First-principles data

beta-PtTi was studied in DFT (r2SCAN) (remark: elastically unstable), where its elastic constant (C11) equals 181 GPa, its elastic constant (C12) equals 210 GPa and its elastic constant (C44) equals 49.5 GPa.